{"compound": "C12H30IN6NaO6", "space_group": "R-3, #148", "method": "r2SCAN+rVV10", "elastic stiffness constant C15 [GPa]": -1.4}
{"compound": "Pt6AgZn10", "space_group": "P-31m, #162", "method": "r²SCAN", "imaginary dielectric function ε2 (interband only) at 0.5 eV": 156, "imaginary dielectric function ε2 (interband only) at 0.75 eV": 69, "imaginary dielectric function ε2 (interband only) at 1 eV": 47, "imaginary dielectric function ε2 (interband only) at 1.25 eV": 25, "imaginary dielectric function ε2 (interband only) at 1.5 eV": 16, "imaginary dielectric function ε2 (interband only) at 2 eV": 8.7}
{"compound": "MgGaVO4", "space_group": "Imma, #74", "system": "(001) surface plane, outermost layer 2 O, subsurface 2 Mg and, on the other side, outermost layer Ga, subsurface V2O4", "method": "r2SCAN+U", "surface energy averaged over both terminations [J m⁻²]": 1.58, "unoccupied surface-state position below the conduction band edge [eV]": 0.33, "tensile surface stress averaged over both faces and all in-plane directions [N/m]": 0.6}
{"compound": "rhombohedral NaN3", "method": "G0W0 from HSE06", "minimum direct G0W0 band gap (HSE06 starting point) [eV]": 8.55, "G0W0 offset of the lowest direct gap above the band gap (HSE06 starting point) [eV]": 0.23}
{"compound": "Pd6AuLi", "space_group": "P4/mmm", "method": "r2SCAN+SOC", "calculated electronic band gap [eV]": 0.00}
{"compound": "VIr", "space_group": "Pmma, #51", "system": "at the lattice parameters of CrIr", "method": "GGA-PBEsol", "minimum optical phonon frequency ω_min at the Γ point (imaginary modes negative) [cm^-1]": 93.50}
{"compound": "fluorite-type HgF2 (100) deposited on tetragonal SnF4 (001)", "method": "r2SCAN+rVV10", "work of separation [J m⁻²]": 0.648, "shortest interatomic distance across the interface [Å]": 2.66, "interface dipole [eV]": -0.201}
{"compound": "Zr2RhGa3", "space_group": "Cm, #8", "method": "r²SCAN", "G [GPa]": 56.5, "Young's modulus E [GPa]": 149, "Poisson's ratio": 0.32, "ρ_calc [g/cm³]": 7.92, "hydrostatic bulk modulus [GPa]": 134, "elastic anisotropy (universal index)": 0.27}
{"compound": "Pb3S2Te", "space_group": "P-1, #2", "method": "r²SCAN", "cell parameter a [Å]": 4.352, "lattice parameter b [Å]": 7.502, "cell parameter along the c axis [Å]": 11.55}
{"compound": "hexagonal Sr (0001) on top of tetragonal Sr4As2O (101)", "method": "r2SCAN+rVV10 with HSE06 band edges", "remark": "this method failed a lab check: a barrier's change between two metals on one substrate", "n-SBH [eV]": 0.01, "p-SBH [eV]": 1.74}
{"compound": "WO3", "space_group": "P-42_1m, #113", "measured": "WO3 (P21/c): cohesive energy = 2439.8 kJ/mol (standard enthalpy of atomisation at 298 K), density = 7.16 g/cm³, formation enthalpy = -201.45 kcal/mol (298 K, yellow form)", "method": "r²SCAN", "E_above_hull [meV per atom]": 10, "E_coh per atom [eV atom⁻¹]": 6.43, "ρ_calc [g/cm³]": 6.73, "energy of formation including the spin-orbit interaction [eV atom⁻¹]": -2.288}
{"compound": "Na3AgO2", "space_group": "Ibam, #72", "system": "at a temperature of 300 K", "method": "r²SCAN", "force from third-order IFCs as % of that from second-order IFCs at classical thermal displacements": 24, "four-phonon percentage of the total scattering rate of heat-carrying phonons": 8, "percentage of κ_lat carried by phonon coherences": 8}
{"compound": "Sr7PbCu8O16", "space_group": "I4/mmm, #139", "method": "r2SCAN+U", "average volume per atom [Å³ per atom]": 13.3}
{"compound": "NdZnSbO", "space_group": "P4/nmm, #129", "system": "at a temperature of 300 K", "method": "r²SCAN", "phonon thermal conductivity along the a axis [W/(m·K)]": 4.2, "κ_lat (b axis) [W/(m·K)]": 4.2, "lattice thermal conductivity along the c axis [W/(m·K)]": 2.0}
{"compound": "Nb2Ni2Sn", "space_group": "Cmmm, #65", "method": "r²SCAN", "reflectance at a wavelength of 450 nm [%]": 55, "reflectance at a wavelength of 550 nm [%]": 55, "reflectance at a wavelength of 633 nm [%]": 56, "reflectance at a wavelength of 650 nm [%]": 56}
{"compound": "Fm-3m Pt(111) on R-3m Sb2Te3(0001)", "method": "r2SCAN+rVV10", "shortest interatomic distance across the interface [Å]": 2.53, "interface dipole [eV]": 1.22}
{"compound": "Cu2MnCr3Se8", "space_group": "R-3m", "method": "r²SCAN", "N(EF) [per eV per atom]": 0.30}
{"compound": "Ta3MnAl2C", "space_group": "Fd-3m, #227", "method": "r²SCAN", "electric field gradient Vzz at Ta [×10²¹ V/m²]": -23.7, "EFG asymmetry (Ta)": 0.46, "Ta quadrupolar coupling constant CQ (absolute value) [MHz]": 1819, "highest NQR transition frequency for Ta [MHz]": 381, "electric field gradient Vzz at Mn [×10²¹ V/m²]": 1.63, "EFG asymmetry (Mn)": 0.00}
{"compound": "CaPd2GeSi", "space_group": "P4/nmm", "system": "neutral Ca vacancy, 30-atom cell, from the pure elements", "method": "r²SCAN", "E_f [eV]": 3.53}
{"compound": "MoNi2", "system": "(001)-oriented slab, ~8 Å thick ({0001} of the parent hexagonal lattice), outermost Ni replaced by Pd", "method": "r²SCAN", "workfunction [eV]": 5.18}
{"compound": "Sc5IrAu4", "space_group": "P4/mmm, #123", "method": "r²SCAN", "absorption cross section per particle volume (C_abs/V) for a small sphere immersed in water, 400 to 700 nm [μm²/μm³]": 26, "absorption cross section per particle volume (C_abs/V) for a small sphere immersed in water, 700 to 1350 nm [μm²/μm³]": 7.8}
{"compound": "CeAuBr6", "space_group": "C2/m, #12", "method": "HSE06", "max. abs. magnetic moment per Au atom (within atomic spheres) [μB]": 0.36, "max. abs. magnetic moment per Br atom (within atomic spheres) [μB]": 0.10}
{"compound": "Li2Ba2SbBi", "space_group": "P-6m2, #187", "method": "rVV10", "mh* (harmonic average over directions) [mₑ]": 0.188}
{"compound": "ThS3", "space_group": "Cmcm, #63", "method": "r2SCAN+rVV10 shifted to the HSE06 gap", "calculated absorption onset energy minus bandgap [eV]": 0.63, "direct-transition absorption onset at α = 10 × 10⁴ cm⁻¹ [eV]": 3.79, "absorption coefficient at 589 nm from direct transitions [per μm]": 0.00, "photovoltaic efficiency limit of a 0.5 μm film from direct optical transitions [%]": 3.1}